Calculated properties

Q: What does r2SCAN meta-GGA give for Sr6InSi2 (Immm)?
A: The states at the Fermi level is 0.65 per eV per atom.

Q: What does r2SCAN meta-GGA give for SrPd6Ag6 (Immm)?
A: The states at the Fermi level is 0.33 per eV per atom.

Q: What does r2SCAN meta-GGA give for V4WMo (F-43m)?
A: The states at the Fermi level is 0.50 per eV per atom.

Q: What does r2SCAN meta-GGA give for Sr2Cu4ZnGa3 (P-4m2)?
A: The states at the Fermi level is 0.48 per eV per atom.

Q: What does r2SCAN meta-GGA give for Sc3PtIn2 (Cmmm)?
A: The states at the Fermi level is 0.62 per eV per atom.

Q: What does r2SCAN meta-GGA give for Ca2Pt3AgSi4 (P-4m2)?
A: The states at the Fermi level is 0.38 per eV per atom.

Task: estimate the r2SCAN meta-GGA result for Ni7SbP2 (I4/mmm).
Answer: states at the Fermi level 0.62 per eV per atom

Q: What does r2SCAN meta-GGA give for LaFeNi4 (P-6m2)?
A: The states at the Fermi level is 0.66 per eV per atom.

Q: What does r2SCAN meta-GGA give for Sr5Ca6La (Immm)?
A: The states at the Fermi level is 0.85 per eV per atom.

Task: estimate the r2SCAN meta-GGA result for SrHf3N4 (P63/mmc).
Answer: states at the Fermi level 0.20 per eV per atom

Task: estimate the r2SCAN meta-GGA result for Ba2Zn5Sn3 (Ibam).
Answer: states at the Fermi level 0.33 per eV per atom

Q: What does r2SCAN meta-GGA give for LaScSi3 (Cmcm)?
A: The states at the Fermi level is 0.40 per eV per atom.

Task: estimate the r2SCAN meta-GGA result for Ag2In3Sn4 (C2/m).
Answer: states at the Fermi level 0.44 per eV per atom

Task: estimate the r2SCAN meta-GGA result for Sc2HfRh (Cmcm).
Answer: states at the Fermi level 0.88 per eV per atom

Q: What does r2SCAN meta-GGA give for YO (yttrium(II) oxide) (R-3m)?
A: The states at the Fermi level is 0.18 per eV per atom.

Q: What does r2SCAN meta-GGA give for Ca6CuAg5 (Cmmm)?
A: The states at the Fermi level is 0.82 per eV per atom.